Calculations on Ir₂ZnB (Cmcm) with r2SCAN yield an average volume per atom of 12.2 A^3/atom.
With r2SCAN, we obtain for Ti$_2$Rh$_3$Sn (#164) a calculated bandgap energy of 0.00 eV.